First-principles data

| Crystal | Symmetry | Method | Distance to the convex hull [meV per atom] | Cohesive energy (E_coh) [eV atom⁻¹] | Total DOS at the Fermi energy [per eV per atom] | Sommerfeld parameter γ from the bare DOS at EF [mJ/(mol K²)] | Mass density [g/cm³] | Formation enthalpy with spin-orbit coupling [eV atom⁻¹] |
|---|---|---|---|---|---|---|---|---|
| tetragonal Mg₅Ir₂AgIn₂ | P4/mbm | r2SCAN | 100 | 3.29 | 0.28 | 6.6 | 7.40 | -0.233 |